CaRhGa6 (P4/mmm); r2SCAN; E_f -0.47 eV/atom
FeNbO4 (Pnc2); r²SCAN+U; E above hull 12 meV atom⁻¹; theoretical density 5.38 g/cm³